Computed values

## Ta6CN2 (C2/m)
PBEsol results
volume of the conventional unit cell (Z = 2): 239.8 Å³
volume per atom: 13.32 Å³

## rock-salt NbC (No. 225)
r2SCAN+rVV10 results
volume of the conventional unit cell (Z = 4): 89.61 Å³

## In2Si2O7 (No. 12)
MACE-MPA-0 (machine-learned potential) results
volume of the conventional unit cell: 273.7 Å³
number of atoms in the cell: 22

## TaNi2Te3 (No. 11)
r2SCAN+rVV10 results
volume of the conventional unit cell: 273.2 Å³
number of formula units Z: 2
volume per atom: 22.77 Å³

## TiV3O8 (No. 71)
PET-OMat-S (machine-learned potential) results
volume of the conventional unit cell (Z = 4): 499.2 Å³

## Hf2S3Se (Pm)
LDA results
volume of the conventional unit cell: 129.4 Å³
number of atoms in the cell: 6
volume per atom: 21.56 Å³

## ScMg2 (P63/mmc)
r2SCAN results
volume of the conventional unit cell: 280.1 Å³
number of atoms in the cell: 12

## CsLuZnS3 (Cmcm)
r2SCAN results
volume of the conventional unit cell: 636.5 Å³
number of formula units Z: 4

## TiNbRuAl (No. 216)
PBE results
volume of the conventional unit cell (Z = 4): 254.2 Å³

## LuAuOSe (No. 67)
r2SCAN results
volume of the conventional unit cell: 290.7 Å³
number of formula units Z: 4

## KLiGeCl6 (No. 216)
LDA+SOC results
volume of the conventional unit cell: 808.0 Å³
number of atoms in the cell: 36

## Pd3In2 (P-3m1)
MS0 results
volume of the conventional unit cell: 92.72 Å³
number of atoms in the cell: 5
volume per atom: 18.54 Å³

## ordered CsSbS0.5Se1.5 (No. 1)
r2SCAN results
volume of the conventional unit cell (8 atoms): 324.0 Å³
volume per atom: 40.50 Å³

## PoO2 (No. 225)
r2SCAN results
volume of the conventional unit cell: 162.1 Å³
number of formula units Z: 4

## Cd2Zn2Ta2O9 (No. 165)
r2SCAN results
volume of the conventional unit cell: 361.2 Å³
number of atoms in the cell: 30

## MgZrCuZn (No. 216)
PBEsol results
volume of the conventional unit cell (16 atoms): 261.3 Å³
volume per atom: 16.33 Å³